Compound & Space group & Functional & Result \\
\hline
ZnCrF$_{6}$ & R$\bar{3}$ & r²SCAN+U & volume of the conventional unit cell (hexagonal axes, Z = 3) 286.3 Å³ \\
AlB$_{2}$N$_{2}$P & P3m1 & DFT (r2SCAN) & cell volume V (6 atoms) 56.53 Å³ \\
WHf$_{2}$ZrS$_{5}$Se$_{3}$ & Pm & r²SCAN+D3(BJ) & unit cell volume (Z = 1) 265.8 Å³; volume per atom 22.15 Å³ \\
Pd$_{2}$Ge$_{3}$ & P6$_{3}$/mmc & HSEsol & unit cell volume (10 atoms) 170.0 Å³ \\
ThSe2 & Fm-3m & r²SCAN+rVV10 & unit-cell volume 337.2 Å³; number of atoms in the cell 12; volume per atom 28.10 Å³ \\
Pd4Ga & I4/m & DFT (PBE) & unit cell volume (Z = 2) 151.2 Å³; volume per atom 15.12 Å³ \\
KLiMgSn & F$\bar{4}$3m & DFT (r2SCAN) & volume of the unit cell 397.0 Å³; number of atoms in the cell 16 \\
Mo$_{2}$WRuCN & C2 & DFT (r2SCAN) & cell volume (12 atoms) 143.8 Å³; volume per atom 11.98 Å³ \\
GeSi$_{2}$O$_{6}$ & C2 & SevenNet-0 (machine-learned potential) & cell volume V 246.7 Å³; number of formula units Z 2 \\
InGaBi2 & P-4m2 & DFT (PBEsol) & volume of the conventional unit cell 109.7 Å³; number of formula units Z 1; volume per atom 27.42 Å³ \\
Ra$_{2}$GeO$_{4}$ & I4/mmm & DFT (r2SCAN) & cell volume 223.3 Å³; number of atoms in the cell 14 \\
Ba2YMn4O8 & Cmmm & PBE+U & unit cell volume (Z = 2) 450.3 Å³; volume per atom 15.01 Å³ \\
CSe$_{2}$ & Pnma & r²SCAN+D3(BJ) & unit cell volume 350.1 Å³; number of atoms in the cell 12 \\
Mg$_{2}$ZrPt$_{4}$Ge & P4/mmm & hybrid DFT (HSE06) & cell volume V (8 atoms) 128.8 Å³; volume per atom 16.10 Å³ \\
Ge4RuP4 & P1 & DFT (PBEsol) & unit cell volume (Z = 1) 161.0 Å³; volume per atom 17.89 Å³ \\
SrSn$_{2}$Sb$_{2}$ & R$\bar{3}$m & LAK & unit-cell volume (hexagonal axes) 540.3 Å³; number of formula units Z 3 \\
MgScGaC2 & P-4m2 & rSCAN & cell volume V (5 atoms) 72.42 Å³ \\
MgO & Fm-3m & DFT (r2SCAN) & volume of the unit cell (Z = 4) 73.79 Å³ \\
Zr$_{2}$Ti$_{2}$BiSb & I4mm & DFT (r2SCAN) & volume of the conventional unit cell (12 atoms) 254.1 Å³; volume per atom 21.17 Å³ \\
Cs$_{2}$Rb$_{2}$Au$_{2}$HCl & P2/m & PET-OMat-S (machine-learned potential) & unit cell volume (Z = 1) 336.3 Å³ \\
LaMn4Si2 & Cmmm & DFT (r2SCAN) & unit cell volume (Z = 2) 248.6 Å³ \\
La$_{2}$CoAuC & P4/mmm & mBEEF & unit cell volume 102.9 Å³; number of formula units Z 1 \\
BeCdSn$_{2}$Bi$_{4}$ & I$\bar{4}$ & PET-OMAD-S (machine-learned potential) & volume of the unit cell (Z = 2) 537.4 Å³ \\
BaSr3Ti4O12 & I4mm & DFT (r2SCAN) & cell volume 487.6 Å³; number of atoms in the cell 40 \\